[r²SCAN] MgZr2Cu6 in P6/mmm: shear modulus = 37.1 GPa, elastic modulus (E) = 100 GPa, transverse contraction ratio = 0.35, ρ_calc = 7.29 g/cm^3, bulk modulus under hydrostatic loading = 104 GPa, universal anisotropy index A^U = 0.36
[r²SCAN] Ba3PdSc2O7 in P4/mmm: shear modulus = 57 GPa, elastic modulus (E) = 147 GPa
[r²SCAN+rVV10] VTeSe4 in C2/m: shear modulus = 19.3 GPa, elastic modulus (E) = 48.6 GPa, transverse contraction ratio = 0.26, ρ_calc = 5.54 g/cm^3, bulk modulus under hydrostatic loading = 27.2 GPa, universal anisotropy index A^U = 5.5
[r²SCAN] MgCr2HfS6 in R3: shear modulus = 45.9 GPa, elastic modulus (E) = 118 GPa, transverse contraction ratio = 0.28, ρ_calc = 4.39 g/cm^3, bulk modulus under hydrostatic loading = 90.7 GPa, universal anisotropy index A^U = 0.20
[r²SCAN] PdIn4 in P4/mmm: shear modulus = 14.0 GPa, elastic modulus (E) = 38.9 GPa, transverse contraction ratio = 0.39, ρ_calc = 7.60 g/cm^3, bulk modulus under hydrostatic loading = 57.7 GPa, universal anisotropy index A^U = 3.8
[r²SCAN] GaZr3N2 in P63/mmc: shear modulus = 114 GPa, elastic modulus (E) = 282 GPa, transverse contraction ratio = 0.24, ρ_calc = 6.99 g/cm^3, bulk modulus under hydrostatic loading = 181 GPa, universal anisotropy index A^U = 0.06
[r²SCAN] Mg2ZnS3 in Cc: shear modulus = 24.6 GPa, elastic modulus (E) = 65.5 GPa, transverse contraction ratio = 0.33, ρ_calc = 2.69 g/cm^3, bulk modulus under hydrostatic loading = 65.4 GPa, universal anisotropy index A^U = 1.2
[r²SCAN+rVV10] AgCuTiTe3 in C2/m: shear modulus = 22.9 GPa, elastic modulus (E) = 59.1 GPa, transverse contraction ratio = 0.29, ρ_calc = 6.79 g/cm^3, bulk modulus under hydrostatic loading = 44.8 GPa, universal anisotropy index A^U = 1.1
[r²SCAN] Mg7Sb in Fm-3m: shear modulus = 22.9 GPa, elastic modulus (E) = 58.5 GPa, transverse contraction ratio = 0.28, ρ_calc = 2.68 g/cm^3, bulk modulus under hydrostatic loading = 43.5 GPa, universal anisotropy index A^U = 0.03
[r²SCAN] Y10IrAl3 in P63/mmc: shear modulus = 22.4 GPa, elastic modulus (E) = 59.2 GPa, transverse contraction ratio = 0.32, ρ_calc = 4.98 g/cm^3, bulk modulus under hydrostatic loading = 55.0 GPa, universal anisotropy index A^U = 0.49
[r²SCAN] Ca2InGe in Amm2: shear modulus = 32.7 GPa, elastic modulus (E) = 78.3 GPa, transverse contraction ratio = 0.20, ρ_calc = 3.99 g/cm^3, bulk modulus under hydrostatic loading = 43.0 GPa, universal anisotropy index A^U = 0.20
[r²SCAN+U+rVV10] alpha-CoC2O4·2H2O: shear modulus = 17.5 GPa, elastic modulus (E) = 45.0 GPa, transverse contraction ratio = 0.29, ρ_calc = 2.61 g/cm^3, bulk modulus under hydrostatic loading = 21.3 GPa, universal anisotropy index A^U = 5.5
[r²SCAN+rVV10] TlCdBr3 in Pnma: shear modulus = 11.3 GPa, elastic modulus (E) = 29.9 GPa, transverse contraction ratio = 0.32, ρ_calc = 6.28 g/cm^3, bulk modulus under hydrostatic loading = 27.0 GPa, universal anisotropy index A^U = 0.52
[r²SCAN+U] NiMn3(PO4)4 in Pm: shear modulus = 56.6 GPa, elastic modulus (E) = 132 GPa, transverse contraction ratio = 0.17, ρ_calc = 3.78 g/cm^3, bulk modulus under hydrostatic loading = 66.2 GPa, universal anisotropy index A^U = 0.29
[r²SCAN] V3Ir4Al8 in Pm-3m: shear modulus = 96.2 GPa, elastic modulus (E) = 244 GPa, transverse contraction ratio = 0.27, ρ_calc = 8.69 g/cm^3, bulk modulus under hydrostatic loading = 178 GPa, universal anisotropy index A^U = 0.86
[r²SCAN+U] NiSb3(PO4)6 in R3: shear modulus = 48.4 GPa, elastic modulus (E) = 119 GPa, transverse contraction ratio = 0.23, ρ_calc = 3.76 g/cm^3, bulk modulus under hydrostatic loading = 72.2 GPa, universal anisotropy index A^U = 0.32
[r²SCAN+rVV10] Hf5Ge3 in P63/mcm: shear modulus = 85 GPa, elastic modulus (E) = 214 GPa
[r²SCAN+rVV10] InBi in Immm: shear modulus = 22.7 GPa, elastic modulus (E) = 59.2 GPa, transverse contraction ratio = 0.31, ρ_calc = 9.17 g/cm^3, bulk modulus under hydrostatic loading = 51.2 GPa, universal anisotropy index A^U = 1.6
[r²SCAN] Mn2Ru3Ga in Cmmm: shear modulus = 114 GPa, elastic modulus (E) = 290 GPa, transverse contraction ratio = 0.27, ρ_calc = 9.99 g/cm^3, bulk modulus under hydrostatic loading = 214 GPa, universal anisotropy index A^U = 0.83
[r²SCAN] Ta4InC3 in P63/mmc: shear modulus = 144 GPa, elastic modulus (E) = 360 GPa, transverse contraction ratio = 0.25, ρ_calc = 13.6 g/cm^3, bulk modulus under hydrostatic loading = 239 GPa, universal anisotropy index A^U = 0.02
[r²SCAN] PrRh3C in Pm-3m: shear modulus = 67.9 GPa, elastic modulus (E) = 183 GPa, transverse contraction ratio = 0.35, ρ_calc = 10.2 g/cm^3, bulk modulus under hydrostatic loading = 199 GPa, universal anisotropy index A^U = 0.01
[r²SCAN] CaYRh2In4 in Amm2: shear modulus = 28.0 GPa, elastic modulus (E) = 75.6 GPa, transverse contraction ratio = 0.35, ρ_calc = 7.54 g/cm^3, bulk modulus under hydrostatic loading = 84.2 GPa, universal anisotropy index A^U = 2.3
[r²SCAN] GdCu5Al7 in Imm2: shear modulus = 82 GPa, elastic modulus (E) = 200 GPa
[r²SCAN] ZrPdCuAl in F-43m: shear modulus = 39.3 GPa, elastic modulus (E) = 109 GPa, transverse contraction ratio = 0.38, ρ_calc = 7.57 g/cm^3, bulk modulus under hydrostatic loading = 152 GPa, universal anisotropy index A^U = 0.84
[r²SCAN] LaZnSn in P63/mmc: shear modulus = 44.6 GPa, elastic modulus (E) = 108 GPa, transverse contraction ratio = 0.22, ρ_calc = 6.80 g/cm^3, bulk modulus under hydrostatic loading = 62.4 GPa, universal anisotropy index A^U = 0.43
[r²SCAN] Ti7MnAl24 in P4mm: shear modulus = 90 GPa, elastic modulus (E) = 213 GPa
[r²SCAN] La2WO6 in P2/c: shear modulus = 57.1 GPa, elastic modulus (E) = 150 GPa, transverse contraction ratio = 0.31, ρ_calc = 7.20 g/cm^3, bulk modulus under hydrostatic loading = 129 GPa, universal anisotropy index A^U = 0.17
[r²SCAN] Y3Ag2In4 in C2/m: shear modulus = 38.7 GPa, elastic modulus (E) = 98.0 GPa, transverse contraction ratio = 0.26, ρ_calc = 7.18 g/cm^3, bulk modulus under hydrostatic loading = 67.3 GPa, universal anisotropy index A^U = 0.24
[r²SCAN] Ca2Rh3AlSi4 in P-4m2: shear modulus = 39.3 GPa, elastic modulus (E) = 107 GPa, transverse contraction ratio = 0.36, ρ_calc = 5.18 g/cm^3, bulk modulus under hydrostatic loading = 123 GPa, universal anisotropy index A^U = 0.38
[r²SCAN] LaCuAgZn3 in P-6m2: shear modulus = 38.1 GPa, elastic modulus (E) = 99.8 GPa, transverse contraction ratio = 0.31, ρ_calc = 7.76 g/cm^3, bulk modulus under hydrostatic loading = 87.7 GPa, universal anisotropy index A^U = 0.04
[r²SCAN] TiRh2Au in P4/mmm: shear modulus = 111 GPa, elastic modulus (E) = 287 GPa, transverse contraction ratio = 0.29, ρ_calc = 12.7 g/cm^3, bulk modulus under hydrostatic loading = 223 GPa, universal anisotropy index A^U = 0.45
[r²SCAN+rVV10] Cd2TeS in R3m: shear modulus = 14.4 GPa, elastic modulus (E) = 39.5 GPa, transverse contraction ratio = 0.37, ρ_calc = 5.40 g/cm^3, bulk modulus under hydrostatic loading = 50.0 GPa, universal anisotropy index A^U = 1.4